Calculated properties

According to r2SCAN with spin–orbit coupling, AlCo8Zr3 (R3m) has a κ (magnetic hardness) of 0.68, a theoretical limit of the magnetic energy product (BH)_max of 84 kJ/m³ and a spin magnetization of 0.65 T.